Calculated properties

When ecandrewsite (zinc metatitanate) is calculated with r²SCAN, the cell volume (hexagonal axes) is 309.0 Å³ and the number of atoms in the cell is 30.

We ran GGA-PBE on fcc nickel and found that its cell volume (4 atoms) is 43.46 Å³.

We ran PET-OMat-S (machine-learned potential) on ZrAu₂K₂S₄ (C222) and found that its cell volume is 477.9 Å³ and its number of formula units Z is 2.

When Zr₄SbN₂S (P6̄m2) is calculated with r²SCAN, the cell volume is 129.7 Å³ and the number of formula units Z is 1.

When SnAuIn₃ (Cm) is calculated with MACE-MPA-0 (machine-learned potential), the cell volume (Z = 2) is 254.9 Å³ and the volume per atom is 25.49 Å³.

When Ta3Ir2Co6Al (Cm) is calculated with vdW-DF-C09, the cell volume (Z = 2) is 312.8 Å³ and the volume per atom is 13.03 Å³.

We ran r²SCAN on PtHf₄Si₅ (P2₁/m) and found that its cell volume is 1331 Å³ and its number of atoms in the cell is 80.

When In₄La₅Sr (P4/mmm) is calculated with r²SCAN, the cell volume (10 atoms) is 347.3 Å³ and the volume per atom is 34.73 Å³.

When MnCaOS (Pmmm) is calculated with GGA-PBE, the cell volume is 70.25 Å³, the number of atoms in the cell is 4 and the volume per atom is 17.56 Å³.

We ran GGA-PBEsol on AlGaZn₃Se₆ (R3m) and found that its cell volume (hexagonal axes) is 737.0 Å³ and its number of formula units Z is 3.

When Al₂MnI₆Cl₂ (C2/m) is calculated with r²SCAN+U+rVV10, the cell volume (22 atoms) is 803.4 Å³ and the volume per atom is 36.52 Å³.

We ran r²SCAN on PbPt₇PdIr (I4/mmm) and found that its cell volume (40 atoms) is 634.4 Å³ and its volume per atom is 15.86 Å³.

We ran PET-OMat-S (machine-learned potential) on In4GaSb5 (R3m) and found that its cell volume (hexagonal axes, 30 atoms) is 1059 Å³.

We ran PET-OMat-S (machine-learned potential) on Ni₂NCl (P4̄m2) and found that its cell volume is 53.45 Å³, its number of atoms in the cell is 4 and its volume per atom is 13.36 Å³.

We ran r²SCAN+rVV10 on D022 hafnium trialuminide and found that its cell volume (Z = 2) is 135.4 Å³.

We ran BEEF-vdW on Ti3Zn6SiGe2 (C2/m) and found that its cell volume (Z = 2) is 361.6 Å³ and its volume per atom is 15.07 Å³.

When Pt₄P₃N₅ (R3) is calculated with r²SCAN, the cell volume (hexagonal axes) is 421.9 Å³, the number of formula units Z is 3 and the volume per atom is 11.72 Å³.

We ran r²SCAN+rVV10 on AlNbSc₂C (P4/mmm) and found that its cell volume (5 atoms) is 85.00 Å³.

We ran PET-MAD-S 1.6 (machine-learned potential) on CsLiGeF6 (P312) and found that its cell volume is 149.6 Å³ and its number of formula units Z is 1.

When NiAs-type magnesium telluride (P6₃/mmc) is calculated with r²SCAN+rVV10, the cell volume (4 atoms) is 104.0 Å³ and the volume per atom is 26.01 Å³.

When rhodium metal (Rh) (R3̄m) is calculated with GGA-PBEsol, the cell volume (hexagonal axes) is 121.8 Å³ and the number of atoms in the cell is 9.

We ran GGA-PBEsol on V3C2 (Cmcm) and found that its cell volume is 190.3 Å³, its number of formula units Z is 4 and its volume per atom is 9.513 Å³.

We ran PET-MAD-S 1.6 (machine-learned potential) on Cu₂YP₂ (P3̄m1) and found that its cell volume (Z = 1) is 84.35 Å³.

When HfZr2As4 (I-42d) is calculated with r²SCAN, the cell volume is 540.6 Å³ and the number of atoms in the cell is 28.

When Cu₂TaTi₃ (P4/mmm) is calculated with vdW-DF3-opt2, the cell volume is 90.66 Å³, the number of formula units Z is 1 and the volume per atom is 15.11 Å³.

When SnZnCSe (I2₁2₁2₁) is calculated with PBE+D3, the cell volume (Z = 4) is 315.6 Å³ and the volume per atom is 19.73 Å³.

When Si₃Ge (P4̄m2) is calculated with GFN1-xTB (tight binding), the cell volume is 90.22 Å³ and the number of atoms in the cell is 4.

When FeNiP (Pnma) is calculated with r²SCAN, the cell volume is 130.4 Å³, the number of atoms in the cell is 12 and the volume per atom is 10.87 Å³.

We ran GGA-PBEsol on CoAl3 (Pm-3m) and found that its cell volume (Z = 1) is 53.17 Å³ and its volume per atom is 13.29 Å³.

When MgAl2HfO6 (R3) is calculated with SevenNet-l3i5 (machine-learned potential), the cell volume (hexagonal axes) is 299.2 Å³, the number of atoms in the cell is 30 and the volume per atom is 9.972 Å³.

When face-centered cubic elemental silver is calculated with GGA-PBEsol, the cell volume (4 atoms) is 66.59 Å³.

We ran r²SCAN on CaZn2In2 (I4/mmm) and found that its cell volume (Z = 2) is 223.0 Å³.